Simulation summary

MnFe2B4 (Immm), no spin
functional: r²SCAN+rVV10
modulus of elasticity in shear: 136 GPa
modulus of elasticity in tension: 356 GPa

infinite-layer LaNiO2
functional: r²SCANh
elastic stiffness coefficient c33: 267 GPa
elastic stiffness coefficient c44: 48.7 GPa
elastic stiffness coefficient c66: 96.6 GPa

In3GaAs3Sb (R3m)
functional: r2SCAN
cell length a: 4.327 angstrom
unit cell dimension c: 42.34 angstrom
mass density: 5.521 g/cm^3
average nearest-neighbor distance ⟨d_NN⟩: 2.599 angstrom

PbPtPuO6 (P-31c, no. 163)
functional: r2SCAN
V_zz at the Pb nucleus: -12.2 ×10²¹ V/m²
(V_xx − V_yy)/V_zz at the Pb site: 0.00
V_zz at the Pu nucleus: 16.7 ×10²¹ V/m²
(V_xx − V_yy)/V_zz at the Pu site: 0.00
V_zz at the O nucleus: 10.2 ×10²¹ V/m²
(V_xx − V_yy)/V_zz at the O site: 0.75

stannite Cu2CdSiTe4 (I-42m), temperature: 600, bands: hse06, carriers: holes, doping: 19
functional: AMSET without the carriers' screening of phonons (r²SCAN's bands fitted to HSE06's, with spin-orbit coupling)
AMSET thermopower at 600 K for 10¹⁹ cm⁻³ hole doping: 356 μV K⁻¹
maximum p-type power factor at 600 K from AMSET: 25.5 μW/(cm K²)
AMSET best-axis power factor S²σ at optimal hole doping at 600 K: 25.9 μW/(cm K²)
p-type power factor anisotropy at 600 K (AMSET, best-axis peak over worst-axis value at the same doping): 1.0
dimensionless figure of merit at 600 K, optimized over hole concentration, for an assumed phonon thermal conductivity: 0.88

Sr4AgIn12 (Im-3m, no. 229)
functional: r2SCAN
Drude plasma frequency: 4.46 eV
root mean square (RMS) electron velocity on the Fermi surface: 6.29 ×10⁵ m/s
ρλ: 17.0 ×10⁻¹⁶ Ω m²

Y2Pt3CuGe4 (P-4m2, no. 115)
functional: r2SCAN
spectral width of the indefinite-permittivity range: 0.00 eV
average interband dielectric loss factor ε″ over the 800–2500 nm band: 27

CdB (R-3m, no. 166)
functional: PBEsol
lowest zone-center optical phonon frequency (negative if imaginary): 51.67 cm⁻¹

CuAlGeSiP4 (Pc, no. 7), Va(Cu) (q = 0)
functional: r2SCAN
change in total cell magnetization due to one vacancy: 0.00 μB

Na3La2NpTe6 (C2/m, no. 12)
functional: HSE06
calculated minimum direct energy gap: 1.81 eV

InGaP (In fraction 0.4375)/AlGaAs (Al fraction 0.875) heterostructure grown on GaAs(001)
functional: HSE06 + SOC
barrier height for electrons going from In0.4375Ga0.5625P to Al0.875Ga0.125As: -0.013 eV
barrier height for holes going from In0.4375Ga0.5625P to Al0.875Ga0.125As: 0.023 eV
calculated band gap E_g of In0.4375Ga0.5625P: 1.955 eV
calculated band gap E_g of Al0.875Ga0.125As: 1.965 eV

Sc2InS (R3m, no. 160)
functional: r2SCAN
plasma energy ħω_p: 3.5 eV
rms Fermi velocity √⟨v_F²⟩: 0.46 ×10⁶ m/s
density of states at the Fermi level for both spins: 0.46 per eV per atom
λ_ep: 0.31
electron–phonon transport coupling constant λ_tr: 0.37
λ_tr-weighted median phonon energy: 9.2 meV

ZnWO4 (P2/c, no. 13), +2% uniaxial strain along [010]
functional: DD-RSH-CAM
calculated smallest direct gap: 5.769 eV

YCBr (C2/m, no. 12)
functional: r²SCAN+rVV10
elastic constant C44: 8.9 GPa
elastic constant C55: 11.0 GPa
elastic constant C66: 25.7 GPa
elastic constant C15: 4.7 GPa
elastic constant C25: -4.1 GPa
elastic constant C35: -0.7 GPa

SrMgTiPt2 (I-4m2, no. 119)
functional: r2SCAN
magnitude of the Mg quadrupole coupling constant: 5.64 MHz
highest Mg NQR frequency: 1.69 MHz
V_zz at the Ti nucleus: 1.34 ×10²¹ V/m²
(V_xx − V_yy)/V_zz at the Ti site: 0.00
magnitude of the Ti quadrupole coupling constant: 7.97 MHz
highest Ti NQR frequency: 1.71 MHz

Ca2AuPd (Fm-3m, no. 225)
functional: PBEsol
lowest zone-center optical phonon frequency (negative if imaginary): 56.30 cm⁻¹